Computed values

* tetragonal Al4Ru5Nb [No. 123], at p = 1.5 GPa: DFT-PBEsol calculated bandgap 0.00 eV